First-principles data

Crystal & Method & Remark & r2SCAN dissociative adsorption energy of NH$_{3}$ (adjacent fragments) [eV] \\
\hline
(111)-oriented CrB-type nickel monoboride surface & DFT-r2SCAN & on (111), nearest to B & -1.31 \\